{"formula": "rhombohedral GaAl3P3Sb", "sg": "R3m, No. 160", "xc": "GFN1-xTB (tight binding)", "cell volume (hexagonal axes) [Å³]": 539.1, "number of formula units Z": 3, "volume per atom [Å³]": 22.46}
{"formula": "tetragonal barium zirconium tin oxide (Ba2ZrSnO6)", "sg": "P4/mmm, No. 123", "xc": "AM05", "unit cell volume [Å³]": 143.8, "number of atoms in the cell": 10}
{"formula": "tetragonal intermetallic Pt2CuGa", "sg": "P4/mmm, No. 123", "xc": "GGA-PBEsol", "unit cell volume [Å³]": 55.14, "number of formula units Z": 1}
{"formula": "orthorhombic intermetallic HfTaPt4", "sg": "Pmmm, No. 47", "xc": "r²SCAN", "volume of the unit cell [Å³]": 99.76, "number of formula units Z": 1}
{"formula": "orthorhombic intermetallic MoPd5Cu2", "sg": "Fmmm, No. 69", "xc": "EAM (force field)", "volume of the conventional unit cell (32 atoms) [Å³]": 465.9}
{"formula": "trigonal Zr4Pb4C5Ge3", "sg": "P3m1, No. 156", "xc": "rev-vdW-DF2", "cell volume V (Z = 1) [Å³]": 339.7, "volume per atom [Å³]": 21.23}
{"formula": "monoclinic strontium aluminum oxide (SrAl4O7)", "sg": "C2/c, No. 15", "xc": "GGA-PBEsol", "volume of the unit cell [Å³]": 628.4, "number of atoms in the cell": 48}
{"formula": "trigonal hafnium niobium nitride (Hf5NbN6)", "sg": "P-3m1, No. 164", "xc": "DFT-LDA", "unit cell volume (12 atoms) [Å³]": 130.6}
{"formula": "tetradymite-type Bi2SeTe2", "sg": "R-3m", "xc": "PBE+D3(BJ)", "unit cell volume (hexagonal axes, Z = 3) [Å³]": 475.8}
{"formula": "monoclinic cesium potassium indium oxide (CsKIn2O2)", "sg": "Cm, No. 8", "xc": "MACE-MPA-0 (machine-learned potential)", "volume of the conventional unit cell [Å³]": 331.1, "number of atoms in the cell": 12}
{"formula": "orthorhombic lithium barium bismuth arsenide (Li4Ba3Bi2As2)", "sg": "Immm, No. 71", "xc": "r²SCAN+rVV10", "unit cell volume (22 atoms) [Å³]": 589.4, "volume per atom [Å³]": 26.79}
{"formula": "KRa2Nb3O10", "sg": "Cmcm", "xc": "HSE", "unit cell volume (Z = 4) [Å³]": 1002}
{"formula": "orthorhombic palladium indium antimonide (Pd2InSb)", "sg": "Pmn2_1, No. 31", "xc": "PET-OMat-S (machine-learned potential)", "cell volume V [Å³]": 160.1, "number of atoms in the cell": 8}
{"formula": "tetragonal calcium ruthenium rhodium carbide (CaRuRhC2)", "sg": "I-4m2, No. 119", "xc": "r²SCAN", "cell volume (10 atoms) [Å³]": 140.4}
{"formula": "tetragonal intermetallic La2AgZn2", "sg": "P4/mbm, No. 127", "xc": "r²SCAN", "unit-cell volume [Å³]": 244.0, "number of atoms in the cell": 10}
{"formula": "rhombohedral titanium bismuth scandium oxide (TiBi2ScO6)", "sg": "R3, No. 146", "xc": "r²SCAN", "cell volume (hexagonal axes, 30 atoms) [Å³]": 387.0}
{"formula": "Zr2TiMo3", "sg": "R-3m", "xc": "GGA-PBE", "unit cell volume (hexagonal axes, Z = 3) [Å³]": 331.0}
{"formula": "orthorhombic scandium tin niobium oxide (ScSn2NbO6)", "sg": "Amm2, No. 38", "xc": "MACE-MPA-0 (machine-learned potential)", "cell volume V (Z = 2) [Å³]": 296.6, "volume per atom [Å³]": 14.83}
{"formula": "Zn2SnSiP4", "sg": "I-4", "xc": "rVV10+U", "volume of the conventional unit cell [Å³]": 342.3, "number of formula units Z": 2}
{"formula": "monoclinic Cu2Ga2S3Se", "sg": "C2, No. 5", "xc": "PET-MAD-S 1.6+D3(BJ) (machine-learned potential)", "conventional cell volume [Å³]": 304.8, "number of formula units Z": 2}
{"formula": "orthorhombic praseodymium bismuth oxide (PrBiO3)", "sg": "Pnma, No. 62", "xc": "r²SCAN", "unit cell volume [Å³]": 338.2, "number of formula units Z": 4}
{"formula": "rhombohedral RbSe3Br", "sg": "R3m, No. 160", "xc": "LAK", "unit-cell volume (hexagonal axes) [Å³]": 560.9, "number of atoms in the cell": 15}
{"formula": "tetragonal OI2", "sg": "I4_1/amd, No. 141", "xc": "DFT-LDA", "remark": "doubtful", "volume of the conventional unit cell [Å³]": 589.3, "number of atoms in the cell": 24}
{"formula": "TaNbWMo", "sg": "F-43m", "xc": "GGA-PBEsol", "unit cell volume (16 atoms) [Å³]": 262.6}
{"formula": "rhombohedral niobium sulfide (Nb4S5)", "sg": "R3m, No. 160", "xc": "r²SCAN+rVV10", "unit cell volume (hexagonal axes, 27 atoms) [Å³]": 453.3}
{"formula": "cubic InN", "xc": "r²SCAN", "volume of the conventional unit cell [Å³]": 124.9, "number of formula units Z": 4}
{"formula": "MgScPtCu", "sg": "F-43m", "xc": "DFT-LDA", "volume of the conventional unit cell (Z = 4) [Å³]": 248.0}
{"formula": "Hf2MoFe", "sg": "Fm-3m", "xc": "HSEsol", "conventional cell volume [Å³]": 260.6, "number of atoms in the cell": 16, "volume per atom [Å³]": 16.29}
{"formula": "tetragonal Sn2GeSiO8", "sg": "I-4, No. 82", "xc": "rigid-ion Morse (force field)", "cell volume V [Å³]": 251.8, "number of atoms in the cell": 24, "volume per atom [Å³]": 10.49}
{"formula": "Ag2CuAl2", "sg": "R-3m", "xc": "MACE-MPA-0 (machine-learned potential)", "volume of the unit cell (hexagonal axes) [Å³]": 236.6, "number of atoms in the cell": 15, "volume per atom [Å³]": 15.77}
{"formula": "orthorhombic hafnium tantalum titanium silicide (HfTaTi2Si4)", "sg": "Pmm2, No. 25", "xc": "vdW-DF-cx", "remark": "doubtful", "volume of the conventional unit cell (Z = 1) [Å³]": 124.4}
{"formula": "In3GaP2As2", "sg": "Cmm2", "xc": "HSE", "cell volume V (16 atoms) [Å³]": 410.3}